First-principles data

[HSEsol] D8m pentatungsten trisilicide: unit-cell volume = 447.6 Å³, number of atoms in the cell = 32
[r²SCAN+rVV10] orthorhombic Bi2Ca (Cmcm, #63): cell volume = 367.0 Å³, number of formula units Z = 4, volume per atom = 30.58 Å³
[r²SCAN-L] orthorhombic molybdenum(II) iodide (Cmce, #64): cell volume (72 atoms) = 2717 Å³
[DFT-PBEsol] orthorhombic zinc metagermanate (Amm2, #38): unit cell volume (10 atoms) = 143.0 Å³
[DFT-r2SCAN] orthorhombic CaIr2O5 (Cmcm, #63): unit cell volume (Z = 4) = 380.2 Å³
[r²SCAN+rVV10] trigonal Al4As6Br2Mg3S8 (P-3m1, #164): unit-cell volume = 523.5 Å³, number of atoms in the cell = 23
[r²SCAN+rVV10] hexagonal AlHfNi6 (P-6m2, #187): unit cell volume = 93.85 Å³, number of formula units Z = 1
[r²SCAN+rVV10] LuTi2Ir2 (I4/mmm): unit cell volume = 186.7 Å³, number of formula units Z = 2
[r²SCAN+D3(BJ)] Sc6WO12 (R-3): unit cell volume (hexagonal axes, Z = 3) = 639.7 Å³
[PBE+D3(BJ)] trigonal cadmium dichloride (P-3m1, #164): conventional cell volume (9 atoms) = 226.4 Å³
[MACE-MPA-0 (machine-learned potential)] GeSn3O8 (Pmmm) (remark: doubtful: it relaxed to a cell whose proportions differ from the given one's by over 8%): conventional cell volume = 127.7 Å³, number of atoms in the cell = 12, volume per atom = 10.64 Å³
[DFT-PBEsol] scheelite-type PbWO4 (I41/a): unit-cell volume = 355.6 Å³, number of atoms in the cell = 24